{"formula": "rhombohedral La3Ac3Sb2Se6", "sg": "No. 146", "xc": "r²SCAN+rVV10", "net magnetic moment per formula unit [μB]": 0.00}
{"formula": "monoclinic ScNbRh2As2", "sg": "No. 11", "xc": "PBEsol", "net magnetic moment per formula unit [μB]": 0.00}
{"formula": "L12 titanium trialuminide", "sg": "No. 221", "xc": "r2SCAN", "net magnetic moment per formula unit [μB]": 0.00}
{"formula": "tetragonal MgCo4B4", "sg": "No. 137", "xc": "r2SCAN", "net magnetic moment per formula unit [μB]": 0.00}
{"formula": "trigonal PdNi2", "sg": "No. 164", "xc": "r2SCAN", "net magnetic moment per formula unit [μB]": 1.80}
{"formula": "orthorhombic Mn3Ni5", "sg": "No. 65", "xc": "LDA", "net magnetic moment per formula unit [μB]": 12.62}
{"formula": "Hf2ZrSi2", "sg": "Pmc21", "xc": "r2SCAN", "net magnetic moment per formula unit [μB]": 0.00}
{"formula": "NaAlSiO4", "sg": "P1", "xc": "r²SCAN+rVV10", "net magnetic moment per formula unit [μB]": 0.00}
{"formula": "cubic Ru2ZnTe", "sg": "No. 225", "xc": "r2SCAN", "net magnetic moment per formula unit [μB]": 0.00}
{"formula": "orthorhombic Ca7Ti8TcO24", "sg": "No. 25", "xc": "r2SCAN", "net magnetic moment per formula unit [μB]": 3.00}
{"formula": "orthorhombic MgInO(PO4)", "sg": "No. 62", "xc": "r²SCAN+rVV10", "net magnetic moment per formula unit [μB]": 0.00}
{"formula": "CsCl-type RuGa", "xc": "PBE", "net magnetic moment per formula unit [μB]": 0.00}
{"formula": "tetragonal RuCuAl2", "sg": "No. 123", "xc": "r2SCAN", "net magnetic moment per formula unit [μB]": 0.00}
{"formula": "monoclinic antimony telluride", "sg": "No. 12", "xc": "r²SCAN+D4", "net magnetic moment per formula unit [μB]": 0.00}
{"formula": "cubic SrCaRh4", "sg": "No. 216", "xc": "r2SCAN", "net magnetic moment per formula unit [μB]": 0.00}
{"formula": "monoclinic Tl2V3Br8", "sg": "No. 12", "xc": "r²SCAN+U+rVV10", "net magnetic moment per formula unit [μB]": 3.00}
{"formula": "orthorhombic CaAgVO4", "sg": "No. 63", "xc": "r²SCAN+rVV10", "net magnetic moment per formula unit [μB]": 0.00}
{"formula": "tetragonal CoZn2Sn", "sg": "No. 136", "xc": "PBEsol", "net magnetic moment per formula unit [μB]": 0.00}
{"formula": "hexagonal copper(I) thiocyanate", "sg": "No. 186", "xc": "HSE06", "net magnetic moment per formula unit [μB]": 0.00}
{"formula": "monoclinic PtIrBr7", "sg": "No. 15", "xc": "r²SCAN+rVV10", "net magnetic moment per formula unit [μB]": 0.00}
{"formula": "tetragonal YbYAlO4", "sg": "No. 107", "xc": "r2SCAN", "net magnetic moment per formula unit [μB]": 0.00}
{"formula": "Nb2BS MAX phase", "xc": "r²SCAN+D4", "net magnetic moment per formula unit [μB]": 0.00}
{"formula": "rhombohedral Sc2Co3Pt", "sg": "No. 166", "xc": "r2SCAN", "net magnetic moment per formula unit [μB]": 3.32}
{"formula": "orthorhombic MnNi", "sg": "No. 74", "xc": "r2SCAN", "net magnetic moment per formula unit [μB]": 0.00}